crystal, symmetry, theory, bulk modulus [GPa]
tetragonal Ag15Nb2V3S20, P-42m, r2SCAN+rVV10, 27
orthorhombic Sr2Pd3AsP2, Immm, r²SCAN, 94